tetragonal ErPO4, Er_{i}, at the allowed chemical potentials that minimize its formation energy by r2SCAN with HSE06 band edges -> ΔHf (EF = E_VBM + Eg/2) 6.82 eV
RbBa4Sb3O (I4/mcm) by r2SCAN+rVV10 -> F_vib(50 K) 18 meV/atom, F_vib(100 K) 10 meV/atom, F_vib(200 K) -21 meV/atom, F_vib(298 K) -64 meV/atom, F_vib(600 K) -239 meV/atom, F_vib(1000 K) -531 meV/atom
15R-ZnS, P_{S}, at (0, 0, 0.32), Wyckoff 3a by hybrid DFT (HSE06) -> (1−/0) level relative to the valence band maximum 0.93 eV, (1−/0) level's depth below the conduction band minimum 2.49 eV; vs measured: ZnS (phase not stated): defect level above the valence band 0.55 eV (for P, acceptor)
monoclinic TaNiB2(310) surface (C2/m), spin-unpolarized by DFT (PBEsol) -> electron work function 4.90 eV
monoclinic CuBeGaSe3 (Cm) by DFT (r2SCAN) (remark: signs depend on the cell's orientation) -> electro-optical coefficient r33 -2.04 pm/V, electro-optical coefficient r11 2.00 pm/V, electro-optical coefficient r31 -1.81 pm/V, electro-optical coefficient r53 -1.80 pm/V, electro-optical coefficient r21 -1.43 pm/V, electro-optical coefficient r62 -1.16 pm/V
Na2Li4Lu4O9 (C2/m) by hybrid DFT (HSE06) -> total magnetic moment per atom 0.00 μB/atom
α-Cu(NO3)2 by r2SCAN and HSE06 (remark: signs depend on the cell's orientation) -> piezoelectric coefficient d15 1.8 pC/N, piezoelectric coefficient d24 -5.8 pC/N, piezoelectric coefficient d31 1.4 pC/N, piezoelectric coefficient d32 -7.1 pC/N, piezoelectric coefficient d33 0.4 pC/N
monoclinic SiAs (C2/m) by r2SCAN + SOC (remark: The undoped crystal's own electrons and holes change the coefficient by 10 μV/K or more up to 10¹⁸ per cm³ at 900 K, and the second set's often at heavier doping and lower temperature too. Those values hang on the gap, and on giving electrons and holes the same relaxation time. r2SCAN usually makes a gap too narrow. HSE06 gives these bands a gap of 1.52 eV) -> undoped conductivity σ divided by scattering time τ at 600 K 0.00010 ×10¹⁸ per Ω m s, undoped conductivity σ divided by scattering time τ at 900 K 0.0087 ×10¹⁸ per Ω m s
orthorhombic Ba2YScS5 (Cmc2_1), at a temperature of 600 K by r2SCAN+rVV10 -> frequency at 50% cumulative lattice thermal conductivity for 100 nm grains 50 cm⁻¹, frequency at 90% cumulative lattice thermal conductivity for 100 nm grains 266 cm⁻¹
orthorhombic Ga2AlSb2P (Imm2) by DFT (r2SCAN) -> crystallographic density Dx 4.729 g cm⁻³, average distance from each atom to its closest neighbor 2.469 angstrom, lattice constant a 4.180 angstrom, lattice parameter b 12.55 angstrom, length of lattice vector c 5.904 angstrom, mean distance d_avg of the 4 nearest atoms from the Sb site 2.643 angstrom
Sr4HfTi3O12 (Cmmm), holes by r2SCAN + SOC -> maximum power factor per unit relaxation time (PF/τ) at 300 K 26 ×10¹⁰ W/(m K² s), maximum power factor per unit relaxation time (PF/τ) at 600 K 53 ×10¹⁰ W/(m K² s), maximum power factor per unit relaxation time (PF/τ) at 900 K 70 ×10¹⁰ W/(m K² s)
Ta2VRu3 (Cmmm) by DFT (r2SCAN) -> E_f -0.31 eV per atom